Simulation summary

MACE-MPA-0 (machine-learned potential) predicts that In3GaO6 (No. 146) has an average volume per atom of 12.3 A^3/atom.
r2SCAN gives Y2Ag2In (No. 127) an interband ε_2 at 3 eV of 11 and an interband ε_2 at 5 eV of 5.0.